First-principles data

## Au2AsTe (space group Cm)
r2SCAN+rVV10 results
elastic constant (C46): 11.1 GPa

## V3Ni4Pt4 (space group Immm, No. 71)
r2SCAN + spin-orbit coupling results
spin magnetisation: 0.13 T

## MgLaNiAl(110) surface (space group Cmc2_1, No. 36), 11.9 Å thick film
r2SCAN meta-GGA results
work function: 4.09 eV

## CuBeGaSe3(010) surface (space group Cm, No. 8)
r2SCAN+rVV10 results
surface semilocal electron affinity: 3.64 eV
surface semilocal ionisation energy: 4.85 eV

## Ca2Au3Zn5 (space group P-4m2, No. 115)
r2SCAN meta-GGA results
mean Bader charge (Ca): 1.44 e
mean Bader charge (Au): -0.81 e
mean Bader charge (Zn): -0.09 e

## C14 NbMn2
r2SCAN meta-GGA results
net magnetic moment: 0.00 μB per atom

## Ba2SiS4 (space group Ama2), on the lattice of Sr2SiS4
DFT-LDA results
mean electron effective mass: 0.89 electron masses

## Nb5Sb4 (space group I4/m, No. 87)
r2SCAN meta-GGA results
shear modulus: 51.0 GPa
Young's modulus: 131 GPa
Poisson ratio: 0.28
density: 8.18 g/cm³
hydrostatic bulk modulus: 100 GPa
universal anisotropy index: 2.2
expt.: density 8.17 g/cm³

## Sc3Pd4Ge4 (space group Immm, No. 71)
r2SCAN meta-GGA results
states at the Fermi level: 0.55 per eV per atom

## Y2Ni2GeSi (space group P-6m2, No. 187)
r2SCAN meta-GGA results
magnetisation: 0.048 T
spin polarisation at Fermi level: -32 %

## ZrNb2Ru3 (space group Cmmm, No. 65)
r2SCAN meta-GGA results
formation energy: -0.37 eV per atom

## Co4PdS5 (space group I-4, No. 82)
r2SCAN meta-GGA results
largest atomic moment: 2.02 μB
magnetisation: 0.00 T
size of the spin polarisation at Fermi level: 0.00 %
lead of parallel spins over the best other order: -70 meV per magnetic atom

## CaAg3Al3 (space group P21/m)
r2SCAN meta-GGA results
reflectance (450 nm): 68 %
reflectance (550 nm): 67 %
reflectance (633 nm): 64 %
reflectance (650 nm): 63 %

## BaSrSb2O6 (space group Cm)
HSE06+BSE results
median energy of the optical transitions: 5.707 eV

## Mg2CdS3 (space group Cc, No. 9)
r2SCAN+rVV10 results
density: 3.06 g/cm³
energy above competing phases: 39 meV/atom
cohesive energy: 3.72 eV/atom

## V4Mo2Ge3C3 (space group C2/c, No. 15)
r2SCAN meta-GGA results
formation energy: -0.38 eV per atom

## a-Hf0.6La0.27Si0.13O1.865
r2SCAN+rVV10 results
remark: a learned potential made the glass
density: 7.55 g/cm³

## NaLiGa2Se4 (space group I-4, No. 82)
DFT (PBEsol) results
hole mass (harmonic mean over directions): 0.496 m_e
shear modulus (Hill average): 11.47 GPa
Young's modulus (Hill average): 30.93 GPa
elastic constant C11: 57.46 GPa
elastic constant C12: 24.99 GPa

## SrLaO2(O2) (space group Cm, No. 8), (001) facet
r2SCAN meta-GGA results
remark: may be polar
surface energy: 0.53 J/m²

## BaRhV2O8 (space group P-3, No. 147)
r2SCAN meta-GGA results
mean Bader basin volume (Ba): 24.0 Å³
mean Bader basin volume (Rh): 10.5 Å³
mean Bader basin volume (V): 7.8 Å³
mean Bader basin volume (O): 15.4 Å³

## Ba2SrWO6 (space group R-3)
r2SCAN meta-GGA results
remark: without LO-TO splitting
highest zone-center phonon frequency: 814 cm⁻¹

## FeAsTe (space group P21/c)
r2SCAN meta-GGA results
volume: 17.9 Å³ per atom

## IrSI (space group Pmmn)
r2SCAN+rVV10 results
field gradient Vzz (S): -2.39 ×10²¹ V/m²
field gradient's asymmetry (S): 0.07
quadrupole coupling size (S): 4.02 MHz
highest NQR line (S): 2.01 MHz
field gradient Vzz (I): -57.5 ×10²¹ V/m²
field gradient's asymmetry (I): 0.06

## Mg2Ir2Ge (space group Immm)
r2SCAN meta-GGA results
resistivity times mean free path along worst axis: 19.3 ×10⁻¹⁶ Ω m²